Simulation summary

Within r2SCAN+rVV10, triclinic Ag₈GeTe₆ (P1) is found to have an energy spacing of the two uppermost valence bands of 0.04 eV.